With r2SCAN, we obtain for Pd4Pt5 (Immm) a conventional cell volume of 272.4 Å³ and a number of formula units Z of 2.

With PBEsol+D3(BJ), we obtain for oxygen (O) (P4_2/mnm) (remark: doubtful: it relaxed to a cell whose proportions differ from the given one's by over 8%) a cell volume V of 78.73 Å³ and a number of atoms in the cell of 4.

Calculations on PbSrTe2 (P4/mmm) with PBEsol yield a volume of the unit cell (Z = 1) of 139.4 Å³ and a volume per atom of 34.85 Å³.

With PBEsol, we obtain for BrClLa2O2 (P4mm) a unit cell volume of 119.0 Å³ and a number of formula units Z of 1.